Calculated properties

[r2SCAN] Al3RuHf3Ge2 (P-62m): bulk modulus −V(∂P/∂V) = 143 GPa